Computed values

[GGA-PBEsol] Ba₂AgCu in R3m, -1% equibiaxial strain in (112̄0): DOS within ~0.2 eV of E_F = 0.674 states/eV per atom, mean Fermi speed = 3.708 10⁵ m/s, energy relative to the unstrained structure = 0.765 meV atom⁻¹, average of the two in-plane principal stresses (tension taken as positive) = -0.324 GPa
[r²SCAN] zircon-type LuCrO₄(110) slab, t_film = 9.9 Å: DOS within ~0.2 eV of E_F = 0.409 states/eV per atom, electron spin polarization in an energy window around E_F = 100 %, largest on-site spin moment = 1.256 Bohr magnetons
[optB88-vdW] IrGa2 in P-62m: DOS within ~0.2 eV of E_F = 0.341 states/eV per atom
[r²SCAN-L] BaNbAuAs₂ in I4̄m2, at the lattice parameters of BaNbNiAs₂: DOS within ~0.2 eV of E_F = 0.878 states/eV per atom